Computed values

Formula	Space group	Functional	Result
Fe2SeS	P4mm	r²SCAN+rVV10	exfoliation energy (E_exf) 20.4 meV/Å^2; energy of exfoliation 76 meV per atom; electrostatic potential step across the monolayer 0.23 eV; monolayer thickness t (top to bottom atomic plane) 2.71 Å; d_interlayer (bulk) 5.26 Å
AuPSe	Pca2_1	r²SCAN+rVV10	exfoliation energy (E_exf) 26.8 meV/Å^2; energy of exfoliation 148 meV per atom; ionization potential (IP) of the isolated layer 5.46 eV
V3SeBr7	Cm	r²SCAN+U+rVV10	exfoliation energy (E_exf) 14.6 meV/Å^2; energy of exfoliation 63 meV per atom; electrostatic potential step across the monolayer 0.18 eV; monolayer total magnetic moment 6 μB per formula unit; monolayer thickness t (top to bottom atomic plane) 2.95 Å
Te3SO12	P2_1	r²SCAN+D4	exfoliation energy (E_exf) 16.8 meV/Å^2
Gd2GeI2	P-3m1	r²SCAN+rVV10	exfoliation energy (E_exf) 13.6 meV/Å^2; energy of exfoliation 43 meV per atom; E_exf (lower-energy stacking) 14.0 meV/Å^2; ionization potential (IP) of the isolated layer 4.84 eV